Computed values

| formula | space group | theory | result |
|---|---|---|---|
| PdYGe2 | Immm, no. 71 | r²SCAN | unit cell volume (32 atoms) 617.9 Å³ |
| Ca2Pd3Ge | R-3m | GGA-PBE | conventional cell volume (hexagonal axes, 18 atoms) 345.2 Å³ |